Calculated properties

* Pd4Y3 (No. 148): DFT (r2SCAN) shear modulus of elasticity 26.0 GPa, Young's modulus (Y) 71.8 GPa, Poisson's coefficient ν 0.38, ρ_calc 7.98 g/cm^3, modulus of hydrostatic compression 99.3 GPa, A_U 0.39
* BaEu6H2Si3B6O26 (P6mm): DFT (r2SCAN) (remark: has imaginary modes) lowest phonon frequency ω_min (imaginary shown as negative) -48 cm-1, high-frequency edge of the phonon DOS 3654 cm-1, frequency of the highest longitudinal optical (LO) mode at the Γ point 3653 cm-1
* Bi4As2S3 (No. 164), V_S× defect (3-fold site), 36-atom cell, from the pure elements: optB88-vdW formation enthalpy 1.52 eV
* SiAsSe (No. 52): r2SCAN+rVV10 and r2SCAN wavenumber of the most intense infrared band 363 cm-1, absolute infrared intensity of the most intense band 186 km/mol, IR intensity summed over all modes 565 km/mol, maximum polar-mode LO frequency ω_LO 495 cm-1
* ZnBa2Sb2 (No. 72): AMSET without the carriers' screening of phonons (r2SCAN's bands fitted to HSE06's, with spin-orbit coupling) POP share of the total hole scattering rate at 600 K (pure crystal) 98 %, thermoelectric power factor (PF) anisotropy ratio, best/worst axis, with hole doping optimized for the best axis (AMSET, T = 600 K) 9.5, p-type PF_max (AMSET, best axis, 600 K) 18.5 μW/(cm K²), AMSET electrical conductivity at 600 K for a hole concentration of 10¹⁹ cm⁻³ 31 S/cm, hole mobility at p = 10¹⁹ cm⁻³ and 600 K (AMSET) 19 cm² V⁻¹ s⁻¹
* VNbB3 (No. 63): DFT (r2SCAN) ε_2^inter(0.5 eV) 92, ε_2^inter(0.75 eV) 65, ε_2^inter(1 eV) 43, ε_2^inter(1.25 eV) 29, ε_2^inter(1.5 eV) 27, ε_2^inter(2 eV) 22
* TiGaO3 (No. 5): r2SCAN+U atomic volume 10.3 Å^3/atom
* amorphous TiO2, Ag_i defect: hybrid DFT (HSE06) (remark: this method failed its lab check; a learned potential made the glass; the carrier often lies away from the defect) σ of ε(+1/0) − E_VBM over sites 0.11 eV, σ of ε(0/-1) − E_VBM over sites 0.19 eV, σ of ε(+1/-1) − E_VBM over sites 0.05 eV